Computed values

Formula  Space group  System  Functional  Remark  Electronic density of states near the Fermi level (within about 0.2 eV) [states/eV per atom]
Ta2PtPd4  C2/m, #12  (100) facet, 4.4 Å film  DFT-PBEsol  doubtful  0.605
CSi4  C2/m, #12  -  OFR2  -  0.067